First-principles data

Task: estimate the r2SCAN+U result for BaNi₂(PO₄)₂ (space group No. 148).
Answer: valence-band hole effective mass within the ab plane 3.3 mₑ

Task: estimate the r2SCAN result for 3C-SiC (space group F-43m).
Answer: ν of the strongest IR band 799 cm^-1, highest infrared intensity among the vibrational modes 2572 km/mol, infrared intensity sum 2572 km/mol and maximum polar LO phonon wavenumber 979 cm^-1
In experiments on it, the zone-centre LO phonon is 970 cm⁻¹ (β).

Q: What does r2SCAN give for La₃Co₂Ga₄ (space group No. 12) (remark: metallic, and in good metals electrons carry most of the heat)?
A: The B/G is 1.99, the P-wave velocity VP is 3.90 km/s, the shear-wave speed cs is 2.14 km/s, the Debye velocity is 2.38 km/s, the Debye temperature θD is 254 K and the amorphous limit of the lattice thermal conductivity is 0.58 W/mK.

Task: estimate the r2SCAN+U result for Ag(VO)2(PO4)2 (space group P21/c).
Answer: largest sphere-integrated spin magnetisation 0.72 Bohr magnetons and energy by which the best altermagnetic configuration is favored over the best non-altermagnetic one -2.5 meV per magnetic atom

Q: What does r2SCAN+rVV10 with HSE06 band edges give for Sr₂NBr(10-14) covered by HfS₂(0001)?
A: The valence band offset Ev(HfS₂) − Ev(Sr₂NBr) is -1.01 eV and the conduction band offset Ec(HfS₂) − Ec(Sr₂NBr) is -2.04 eV.

Q: What does r2SCAN+rVV10 give for Rb₃LaY₂Te₆ (space group No. 12)?
A: The V/N is 38.0 Å^3/atom.

Task: estimate the r2SCAN+SOC result for Cs₃Sn₂I₂Cl₅ (space group No. 139).
Answer: magnitude of the valence-band spin splitting 0.00 meV, k-linear spin-splitting coefficient of the valence band 0.00 eV Å, spin splitting ΔCB 0.00 meV and spin-splitting parameter α of the conduction band 0.00 eV Å

Q: What does r2SCAN+rVV10 give for BaRuSnP (space group No. 129)?
A: The Im ε_inter at ħω = 3 eV is 8.0 and the Im ε_inter at ħω = 5 eV is 7.1.

Task: estimate the r2SCAN+rVV10 result for KMgF₃(110) on a GdScO₃(001) substrate, fit 2.
Answer: work of separation per unit area 2.16 J/m2 and closest atomic contact across the interface 2.01 angstrom

Q: What does r2SCAN give for La₂Ni₁₂P₇ (space group No. 174)?
A: The V/N is 12.8 Å^3/atom.

Q: What does r2SCAN shifted to the HSE06 gap give for Rb₂Ni₃S₄ (space group No. 194)?
A: The calculated offset of the absorption onset above the band gap is 0.37 eV, the optical absorption edge at 10 μm⁻¹ (direct transitions only) is 2.93 eV, the α_dir(589 nm) is 0.00 per μm and the theoretical maximum power conversion efficiency of a 0.5 μm thick solar cell from direct absorption is 8.1 %.

Task: estimate the r2SCAN result for cubic zinc peroxide.
Answer: slope of Eg(T) at 300 K from lattice expansion alone -0.06 meV/K, zero-point lattice expansion (ZPLE) contribution to the band gap ZPR -15 meV and thermal expansion contribution to the band gap renormalization at 300 K (including zero-point expansion) -25 meV

Task: estimate the r2SCAN+rVV10 with HSE06 band edges result for an As substitutional on Ge in ordered Sn₀.₁₂₅Ge₀.₈₇₅Te (space group No. 160) (9b (0.17, 0.83, 0.33)).
Answer: reorganisation energy λ for hole capture by a centre of charge 0 0.12 eV, mean energy of the phonons coupled to hole capture by a centre of charge 0 12 meV and lower bound to the Huang-Rhys S factor for hole capture at a centre in charge state 0 10.5

Q: What does r2SCAN give for Ba₂Mg₃Ga₂ (space group No. 12)?
A: The NN Mg–Ga separation is 2.70 angstrom and the NN Ba–Ga separation is 3.43 angstrom.

Q: What does r2SCAN give for Ti₂NbGe₂ (space group No. 127)?
A: The magnitude of CQ(Nb) is 10.3 MHz, the Nb NQR frequency ν_NQR (highest line) is 1.71 MHz, the electric field gradient Vzz at Ge is -6.82 ×10²¹ V/m², the EFG asymmetry parameter η at the Ge site is 0.73, the magnitude of CQ(Ge) is 32.3 MHz and the Ge NQR frequency ν_NQR (highest line) is 5.15 MHz.

Q: What does r2SCAN give for NaCa₄(BO₃)₃ (space group No. 40)?
A: The NN B–O separation is 1.36 angstrom, the NN Ca–O separation is 2.33 angstrom and the NN Na–O separation is 2.42 angstrom.